DFT results

Cu8Ga (space group I4/mmm) by r2SCAN → DOS within ~0.2 eV of EF 0.314 states/eV per atom
GaAl2N3 (space group No. 119) by PBEsol on HSE06 bands + SOC → directionally averaged electron mobility at 300 K 567.9 cm² V⁻¹ s⁻¹, in-plane (basal) electron mobility at 300 K 520.4 cm² V⁻¹ s⁻¹, c-axis electron mobility at 300 K 663.0 cm² V⁻¹ s⁻¹, electron mobility parallel to the applied stress at 300 K 663.0 cm² V⁻¹ s⁻¹, mean electron mobility transverse to the applied stress at 300 K 520.4 cm² V⁻¹ s⁻¹, μp at 300 K (isotropic average) 49.19 cm² V⁻¹ s⁻¹
CuCo2Cl6 (space group No. 15) by r2SCAN+U+rVV10 → spacing between the uppermost valence band and the next one of like spin 0.01 eV
YCuTeS (space group No. 14), substitutional Mg impurity at the Y site, at the chemical potential limit most favorable to the defect by r2SCAN with HSE06 band edges → defect formation energy E^f for a mid-gap Fermi level 0.85 eV